Crystal  Space group  Method  Result
SnGe6Si  I-42m  HSE06  unit cell volume 381.3 Å³; number of atoms in the cell 16
WMo3Te8  Pm  PBE+rVV10L  unit cell volume 310.3 Å³; number of formula units Z 1
Na2CaP2S6·8H2O  C2/c  r²SCAN+rVV10  cell volume V (Z = 4) 1690 Å³
MnFe3  Fm-3m  MEAM (force field)  cell volume V (Z = 4) 188.7 Å³
MgCd3Te4  P3m1  PBEsol  unit cell volume (8 atoms) 271.9 Å³; volume per atom 33.98 Å³
PaRuSiP7  P-3  r2SCAN  unit-cell volume 361.6 Å³; number of formula units Z 2
RbB2F7  P1  r²SCAN+rVV10  volume of the unit cell (20 atoms) 288.8 Å³; volume per atom 14.44 Å³
Si2GeSn  Pmma  LDA  unit-cell volume 186.8 Å³; number of formula units Z 2; volume per atom 23.36 Å³
Ga4SnSb2Se  I-4  r2SCAN  volume of the conventional unit cell 447.2 Å³; number of formula units Z 2; volume per atom 27.95 Å³
Ta6AuAg  Pm-3  PBEsol  unit-cell volume 138.8 Å³; number of formula units Z 1
BaSbO3  R-3  HSE06  volume of the conventional unit cell (hexagonal axes) 455.2 Å³; number of atoms in the cell 30
RbCoO2  I-42d  r²SCAN+U  conventional cell volume 256.8 Å³; number of formula units Z 4; volume per atom 16.05 Å³
CaZn2  Imma  PBE+D3  unit-cell volume (12 atoms) 241.4 Å³
InSbTe2  C2/m  HSE06  unit-cell volume (Z = 4) 600.6 Å³; volume per atom 37.54 Å³
NdOs2P2  I4/mmm  r2SCAN  volume of the conventional unit cell 172.0 Å³; number of formula units Z 2
BaAl3Si  I4mm  r2SCAN  unit cell volume 224.8 Å³; number of atoms in the cell 10